## LiCu6Al (P-6m2)
r²SCAN results
EFG Vzz (Li): -0.04 ×10²¹ V/m²
EFG asymmetry parameter η at the Li site: 0.00
Li quadrupolar coupling constant CQ (absolute value): 0.041 MHz
max. NQR freq. (Li): 0.020 MHz
EFG Vzz (Al): 0.21 ×10²¹ V/m²
EFG asymmetry parameter η at the Al site: 0.00

## RhInSb (F-43m)
r²SCAN results
absorption cross section per unit volume of a small sphere in water from 400 to 700 nm: 19 μm²/μm³
absorption cross section per unit volume of a small sphere in water from 700 to 1350 nm: 8.0 μm²/μm³

## BaAuScTe3 (C2/m)
r2SCAN+rVV10 results
energy above hull (E_hull): 104 meV/atom
cohesive energy per atom: 4.19 eV atom⁻¹
crystallographic density Dx: 6.85 g/cm^3
ΔHf (incl. SOC): -1.220 eV atom⁻¹

## KNa3Cu4S4 (C2/m)
PBEsol results
remark: doubtful: the gap is so narrow that the bands may be inverted
direction-averaged hole mass mh (harmonic mean): 0.171 m0

## BeSnAsP (I212121), chromium-on-tin substitution (CrSn)
r2SCAN with HSE06 band edges results
remark: further charges may be stable
number of singly occupied orbitals in the 0 charge state: 2
number of singly occupied orbitals in the -1 charge state: 3

## Ba2AgZn3In4 (P-4m2), neutral barium-on-indium antisite defect (BaIn) (site 2 of 3), vs. pure elements, 30 atoms/cell
HSE06 results
remark: doubtful: it includes the strain energy of another functional's geometry
energy of formation: 1.06 eV

## NiPt2Au (P4/mmm)
r²SCAN results
optical dielectric constant (real part, 633 nm): -14
optical dielectric constant (imaginary part, 633 nm): 22

## CoNiRh2 (P4/mmm)
r²SCAN results
cobalt site moment: 2.27 Bohr magnetons
nickel site moment: 0.94 Bohr magnetons
rhodium site moment: 0.95 Bohr magnetons

## MoCu2 (R-3m)
PBEsol results
ρλ figure of merit for basal-plane transport: 5.900 10⁻¹⁶ Ω m²
product of resistivity and electron mean free path along the c direction: 7.764 10⁻¹⁶ Ω m²

## Yb2FeAl3 (R-3m)
r²SCAN results
Fermi-level DOS projected onto Yb 5d orbitals (per eV per Yb atom): 0.39
Fermi-level DOS projected onto Yb 4f orbitals (per eV per Yb atom): 0.97
Fermi-level DOS projected onto Fe 3d orbitals (per eV per Fe atom): 0.87
Fermi-level DOS projected onto Al 3p orbitals (per eV per Al atom): 0.26

## P2Te3O11 (P21/c)
r²SCAN results
maximum polar-mode LO frequency ωLO: 1172 cm⁻¹

## Ca4ScAg5 (P4/mmm)
r²SCAN results
CIE 1976 lightness: 83
redness (a*): 0.00
colour coordinate b*: 13
CIELAB chroma C*: 13

## stannite Cu2BeSnS4
r²SCAN results
computed energy gap: 0.33 eV

## Sn2SbAs (R-3m), spin-orbit: if heavy
Eliashberg theory (on r2SCAN's linear response, with PBEsol's spin-orbit correction) results
superconducting transition temperature from isotropic Eliashberg theory: 1.6 K
anisotropic Eliashberg Tc (r2SCAN, with any spin-orbit correction): 1.6 K
λ: 0.57
Allen-Dynes logarithmic average frequency ωln (r2SCAN, any SOC correction included): 11.5 meV
r2SCAN electronic specific heat coefficient γ, including any spin-orbit correction: 4.75 mJ/(mol K²)
r2SCAN London penetration depth λL in the clean limit, including any SOC correction: 30 nm

## Fm-3m Al(100) on P6322 CaTa4O11(10-12)
r2SCAN+rVV10 with HSE06 band edges results
remark: this method failed a lab check: a barrier's change between two metals on one substrate
φBn: 0.940 eV
φBp: 4.01 eV

## Nb2PS10 (P21212)
r2SCAN+rVV10 results
EFG Vzz (P): -2.50 ×10²¹ V/m²
EFG asymmetry parameter η at the P site: 0.92